Sn2Au3Pd4Mg3 (space group P-3m1) | r2SCAN meta-GGA | total magnetic moment 0.00 μB per formula unit
MoTi5N6 (space group P-62m) | PBEsol+SOC (remark: another spin order may be lower) | magnetic moment 2.16 μB/formula unit
K3CaIr2O9 (space group P63/mmc) | r2SCAN meta-GGA | magnetic moment 0.00 μB/formula unit
V2AuNa3O4 (space group P-3m1) | DFT (PBE) | total magnetic moment per formula unit 0.00 μB
Sr3Co2O5Cl2 (space group Imm2) | r2SCAN+U | magnetic moment per formula unit 0.00 μB
RhNiSi2 (space group Pmc2_1) | r2SCAN meta-GGA | net magnetic moment 0.00 μB/formula unit
Pu3PN3 (space group R-3) | r2SCAN meta-GGA | magnetic moment 12.00 μB/formula unit
PaCoSbAs (space group P4/nmm) | DFT (PBE) | magnetic moment 0.00 μB per formula unit
thulium sesquitelluride (space group Fddd) | r2SCAN+rVV10 (remark: 4f moments left out) | magnetic moment 0.00 μB/formula unit
Ta3Pb2TlO10 (space group Pmm2) | r2SCAN meta-GGA | magnetic moment 0.00 μB/formula unit
full-Heusler AlCrCo2 | r2SCAN+rVV10 | magnetic moment 3.0 μB per formula unit
CuLi2Cs3Te3 (space group Pmmn) | HSE06+D3 | total magnetic moment per formula unit 0.00 μB
Ir3Sm2Ge5 (space group Ibam) | r2SCAN meta-GGA (remark: 4f moments left out) | net magnetic moment 0.00 μB per formula unit
AlNi4Hg2LiO8 (space group P2/m) | r2SCAN+U | total spin moment per formula unit 0.00 μB
Zn9Au2Ho (space group I4_1/amd) | r2SCAN meta-GGA (remark: 4f moments left out) | magnetic moment 0.00 μB per formula unit
TlCo2Se2 (space group I4/mmm) | BEEF-vdW (remark: other calculations of this phase find no net moment) | magnetic moment 1.73 μB per formula unit